Within rVV10, Sn2ZrF8 in C2/m is found to have a density of 4.231 g/cm³, a mean distance to the nearest neighbour of 2.101 Å, a lattice constant a of 10.37 Å, a lattice constant b of 7.701 Å, a lattice constant c of 4.974 Å and a β of the conventional cell of 108.3 °. HfW4Si3C8 in P3m1 was studied in SCAN (remark: doubtful: it includes the strain energy of another functional's geometry), where its formation energy equals 0.31 eV/atom. Within r2SCAN with HSE06 band edges, interstitial hydrogen in Pb2ZrTiO6 in P4mm is found to have a zero phonon line (hole capture at charge 0) of 2.85 eV, a relaxation energy (hole capture at charge 0) of 0.80 eV, a mean phonon energy (hole capture at charge 0) of 83 meV, a lower bound on the Huang Rhys factor (hole capture at charge 0) of 9.6, a classical barrier to nonradiative capture (hole capture at charge 0) of 1.32 eV and an emission peak if radiative (hole capture at charge 0) of 2.05 eV. Sc5VRu6 in Cmmm was studied in DFT (r2SCAN), where its field gradient Vzz (V) equals 0.54 ×10²¹ V/m², its field gradient's asymmetry (V) equals 0.69, its quadrupole coupling size (V) equals 0.682 MHz and its highest NQR line (V) equals 0.139 MHz. Within DFT (r2SCAN), Fe8Al2Si in C2/m is found to have a largest atomic moment of 2.68 μB, a magnetisation of 1.74 T, a size of the spin polarisation at Fermi level of 37 % and a lead of parallel spins over the best other order of 43 meV per magnetic atom. half-Heusler ZrRhSb was studied in DFT (r2SCAN), where its electron effective mass equals 1.40 m_e. Within DFT (r2SCAN), HfTaN3 in Pcca is found to have a theoretical least direct gap of 1.18 eV. Within r2SCAN+rVV10, Al2SeSCl2 in Cm is found to have a theoretical band gap of 4.02 eV. Na2Mg3Te4 in Pm was studied in DFT (r2SCAN), where its density equals 3.71 g/cm³, its energy above competing phases equals 44 meV/atom and its cohesive energy equals 2.87 eV/atom. Within DFT (r2SCAN), ZrTi3Ru2 in P4/mmm is found to have a states at the Fermi level per eV per atom of its element (Zr 4d) of 0.83, a states at the Fermi level per eV per atom of its element (Ti 3d) of 0.67 and a states at the Fermi level per eV per atom of its element (Ru 4d) of 0.17. Within DFT (r2SCAN), Sc2SiP in Cmcm is found to have a reflectance (450 nm) of 44 %, a reflectance (550 nm) of 45 %, a reflectance (633 nm) of 41 % and a reflectance (650 nm) of 41 %. Sc2HfNi9 in P63/mmc was studied in DFT (r2SCAN), where its states at the Fermi level per eV per atom of its element (Sc 3d) equals 0.39, its states at the Fermi level per eV per atom of its element (Hf 5d) equals 0.70 and its states at the Fermi level per eV per atom of its element (Ni 3d) equals 0.78. Within MACE-MPA-0 (machine-learned potential), Y4Ru2Zn2BC in P4/mmm (1 + 1 superlattice) is found to have a shear modulus (Hill average) of 37.66 GPa, a Young's modulus (Hill average) of 99.15 GPa, an elastic constant C11 of 114.3 GPa, an elastic constant C12 of 69.66 GPa, an elastic constant C13 of 45.47 GPa and an elastic constant C33 of 306.2 GPa. hcp Y in P63/mmc was studied in DFT (r2SCAN), where its bulk modulus equals 42 GPa. Experiment gives Y (P63/mmc) a bulk modulus of 41 GPa (298 K). Within DFT (r2SCAN), Bi2W3O10(TeO3)2 in C2/c is found to have a hole Frohlich coupling of 7.02 and a mean longitudinal polar phonon of 54 meV. Within DFT (r2SCAN), Mg6Ge2Si in Immm is found to have a bulk modulus of 57 GPa. Within DFT (r2SCAN), Y3PtGa3Sn2 in P-62m is found to have a mean Bader charge (Y) of 1.60 e, a mean Bader charge (Pt) of -1.65 e, a mean Bader charge (Ga) of -0.10 e and a mean Bader charge (Sn) of -1.43 e. Zr4InSiC2 in P-6m2 was studied in SG4, where its density of states within about 0.4 eV of the Fermi level equals 0.363 states/eV per atom. Ho2Ge2O7 in P41212 was studied in DFT (r2SCAN), where its elastic constant (C11) equals 277 GPa, its elastic constant (C12) equals 96.3 GPa, its elastic constant (C13) equals 88.1 GPa, its elastic constant (C33) equals 295 GPa, its elastic constant (C44) equals 45.8 GPa and its elastic constant (C66) equals 57.6 GPa. Mg2AlGa3O8 in R-3m was studied in MACE-MPA-0 (machine-learned potential), where its lowest optical phonon at the zone centre (negative if imaginary) equals 124.2 cm⁻¹. ReBr3 in R-3m was studied in r2SCAN+rVV10, where its rms displacement along one axis at 0 K (Re) equals 0.031 Å and its rms displacement along one axis at 0 K (Br) equals 0.048 Å. I-42d CaGeN2(001) on C2/m As2Te3(001) was studied in r2SCAN+rVV10 with HSE06 band edges, where its valence offset (film less substrate) equals -0.46 eV and its conduction offset (film less substrate) equals 2.89 eV. amorphous La0.7Be0.3O0.82N0.35 on GaSb was studied in dielectric-dependent PBE0 (remark: a learned potential made the glass; this method failed its lab check), where its theoretical insulator gap equals 3.418 eV. CaAs2O6 in P-31m was studied in hybrid DFT (HSE06), where its electronic permittivity equals 3.23, its refractive index equals 1.80, its birefringence equals 0.166, its reflectance below the gap equals 0.081 and its electronic polarisability equals 10.5 Å³ per formula unit. In the lab, it shows a refractive index of 1.635 (at 589 nm, greatest principal value). Within r2SCAN+rVV10, hexagonal ZnS (0001)A [4H polytype] grown on cubic AlP (111)B, lattice match 2 is found to have a work of separation of 2.68 J/m², a shortest distance across of 2.35 Å and an interface dipole of -0.303 eV. Within hybrid DFT (HSE06), AgMgAlTe3 in C222_1 is found to have a theoretical least direct gap of 2.42 eV. C28H36O2S4Si2 in P-1 was studied in r2SCAN+rVV10, where its electron density of states mass equals 2.9 m_e, its effective density of conduction states at 300 K equals 1.3e+20 per cm³, its distance to the next conduction band equals 1.73 eV, its hole mass equals 0.61 m_e, its hole density of states mass equals 3.1 m_e and its effective density of valence states at 300 K equals 1.4e+20 per cm³. Y10RhCd3 in P6_3/mmc was studied in DFT (r2SCAN), where its electrons per atom (filled shells, Y 4d) equals 2.1, its band centre from the Fermi level (filled shells, Y 4d) equals -1.20 eV, its electrons per atom (filled shells, Rh 4d) equals 8.4, its band centre from the Fermi level (filled shells, Rh 4d) equals -2.92 eV, its electrons per atom (filled shells, Cd 4d) equals 9.9 and its band centre from the Fermi level (filled shells, Cd 4d) equals -8.77 eV. Within the RPA on formation and cohesion (on r2SCAN's orbitals), PbIn2S4 in Pnma (remark: from fcc In) is found to have a formation energy by the RPA of -0.74 eV per atom. Within DFT (r2SCAN), SnTaS2 in P-6m2 is found to have a bulk modulus of 80 GPa. Within DFT-LDA, MoCoSi in P4/nmm (remark: doubtful: it includes the strain energy of another functional's geometry) is found to have an energy relative to the Pnma structure of 81.31 meV/atom. Within DFT (r2SCAN), PbCd2O4 in Pbam is found to have an electron density of states mass of 0.14 m_e, an effective density of conduction states at 300 K of 1.3e+18 per cm³, a distance to the next conduction band of 2.53 eV, a hole mass of 2.4 m_e, a hole density of states mass of 3.6 m_e and an effective density of valence states at 300 K of 1.7e+20 per cm³.